{"compound": "Cu4HfSe4", "space_group": "I-42m", "method": "DFT-r2SCAN", "nearest neighbours (Cu–Se) [Å]": 2.46, "nearest neighbours (Hf–Se) [Å]": 2.52}
{"compound": "orthorhombic MgCr2O(PO4)2", "space_group": "No. 62", "method": "r2SCAN+U", "nearest neighbours (P–O) [Å]": 1.49, "nearest neighbours (Cr–O) [Å]": 1.89, "nearest neighbours (Mg–O) [Å]": 2.09}
{"compound": "orthorhombic Li4Ba3Sb4", "space_group": "No. 71", "method": "r2SCAN+rVV10", "electrons per atom (filled shells, Ba 5p)": 6.0, "band centre from the Fermi level (filled shells, Ba 5p) [eV]": -13.58, "electrons per atom (filled shells, Sb 5s)": 1.7, "band centre from the Fermi level (filled shells, Sb 5s) [eV]": -8.49, "electrons per atom (filled shells, Sb 5p)": 4.7, "band centre from the Fermi level (filled shells, Sb 5p) [eV]": -1.70}
{"compound": "rhombohedral PtP2S6", "space_group": "No. 146", "system": "T/K = 300", "method": "r2SCAN+rVV10", "median speed (heat carriers along the best direction) [km/s]": 2.7, "median lifetime (heat carriers along the best direction) [ps]": 35}
{"compound": "IrVSe4", "space_group": "Cm", "method": "r2SCAN+rVV10", "permittivity at 633 nm (ε1)": 15, "permittivity at 633 nm (ε2)": 11}
{"compound": "tetragonal Ir5Sn7", "space_group": "No. 107", "system": "Co substitutional on Ir (9-fold site), 1 in every 15 substituted", "method": "DFT-r2SCAN", "substitution energy [eV]": 0.91}
{"compound": "cubic double perovskite Ba2ScTaO6", "system": "conduction-band electrons", "method": "HSE06 with spin–orbit coupling", "Seebeck coefficient at 600 K (doping 1e+18 per cm³) [μV/K]": -646, "Seebeck coefficient at 600 K (doping 1e+19 per cm³) [μV/K]": -449, "Seebeck coefficient at 600 K (doping 1e+20 per cm³) [μV/K]": -260, "Seebeck coefficient at 600 K (doping 1e+21 per cm³) [μV/K]": -114}
{"compound": "triclinic Pd2Al13", "space_group": "No. 2", "method": "DFT-r2SCAN", "elastic constant (C45) [GPa]": -5.8, "elastic constant (C46) [GPa]": -4.7, "elastic constant (C56) [GPa]": 2.4}
{"compound": "rhombohedral samarium(III) formate (Sm(HCO2)3)", "space_group": "No. 160", "method": "DFT-r2SCAN", "mean on site force constant (Sm) [N/m]": 208, "mean on site force constant (H) [N/m]": 226, "mean on site force constant (C) [N/m]": 936, "mean on site force constant (O) [N/m]": 425}
{"compound": "CaMnOSe", "space_group": "Cmc21", "system": "at 300 K", "method": "DFT-r2SCAN", "lattice thermal conductivity [W/(m K)]": 3.7, "isotopically pure lattice thermal conductivity [W/(m K)]": 3.7, "lattice thermal conductivity in 100 nm grains [W/(m K)]": 2.6, "lattice thermal diffusivity [mm²/s]": 2.0, "isochoric heat capacity [MJ/(m³ K)]": 1.89, "heat capacity weighted anharmonic linewidth percent of frequency": 1.9}
{"compound": "triclinic selenium monosulfide (SeS)", "space_group": "No. 1", "system": "T/K = 300", "method": "r2SCAN+rVV10", "median speed (heat carriers along the worst direction) [km/s]": 1.0, "median lifetime (heat carriers along the worst direction) [ps]": 4.1}
{"compound": "AlInP2(112) [zincblende (110)]/BeTe(110) heterojunction", "method": "DFT-HSE06", "remark": "not checked against measurements", "valence offset (film less substrate) [eV]": -0.46, "conduction offset (film less substrate) [eV]": -0.66}
{"compound": "rhombohedral NaCd4As3", "space_group": "No. 166", "method": "DFT-r2SCAN", "colour CIELAB (L*)": 67, "colour CIELAB (a*)": 7, "colour CIELAB (b*)": -7, "colour CIELAB (C*)": 10}
{"compound": "orthorhombic ZnAl2SnO6", "space_group": "No. 33", "method": "r2SCAN+rVV10", "formation energy [eV/atom]": -2.55}
{"compound": "monoclinic Ga5NPAs3", "space_group": "No. 8", "system": "pressurized to 4 GPa", "method": "DFT-HSE06", "calculated smallest direct gap [eV]": 0.853}
{"compound": "hexagonal Ba3Sr3Sb2N2", "space_group": "No. 194", "system": "Sb vacancy, Wyckoff 2a (0, 0, 0), at the chemical potential limit that most favors the defect", "method": "r2SCAN+rVV10 with HSE06 band edges", "remark": "further charges may be stable", "formation energy with Fermi level at valence band top (charge +3) [eV]": -0.54, "formation energy with Fermi level at valence band top (charge +2) [eV]": -1.12, "formation energy with Fermi level at valence band top (charge +1) [eV]": -0.49, "formation energy with Fermi level at valence band top (charge 0) [eV]": 0.85}
{"compound": "trigonal Cs3F2Cl (11-20)", "space_group": "No. 164", "system": "11.0-Å-thick slab", "method": "DFT-r2SCAN", "surface energy [J/m2]": 0.23}
{"compound": "R-3c Ti2O3(0001) on P63mc CdSe(0001)A", "method": "r2SCAN+rVV10", "remark": "this method failed a lab check: work of separation", "work of separation [J/m²]": 1.12}
{"compound": "Zn2Ge2As3P", "space_group": "C2", "method": "r2SCAN+rVV10", "shear modulus [GPa]": 47, "Young's modulus [GPa]": 116}
{"compound": "β-distrontium silicate (10-1)", "system": "terminated by 2 O, with O beneath, from the bulk band edges", "method": "DFT-r2SCAN", "surface ionization energy [eV]": 5.67}
{"compound": "orthorhombic LiVN2", "space_group": "No. 33", "method": "DFT-r2SCAN", "formation energy [eV/atom]": -1.02}
{"compound": "monoclinic Hf2TeS6", "space_group": "No. 12", "system": "Te-on-Hf antisite, under the most favorable growth conditions for the defect", "method": "r2SCAN+rVV10 with HSE06 band edges", "remark": "further charges may be stable", "formation energy with Fermi level in mid gap [eV]": 0.15}
{"compound": "rhombohedral Li7TaO6", "space_group": "No. 146", "system": "Mg substitutional on Li, Wyckoff 3a (0, 0, 0), at the chemical potential limit that most favors the defect", "method": "r2SCAN with HSE06 band edges", "remark": "further charges may be stable", "formation energy with Fermi level at valence band top (charge +1) [eV]": -3.63, "formation energy with Fermi level at valence band top (charge 0) [eV]": 1.06}
{"compound": "monoclinic Na3U2NpN6", "space_group": "No. 12", "method": "DFT-r2SCAN", "magnetisation [T]": 0.26, "spin polarisation at Fermi level [%]": 100}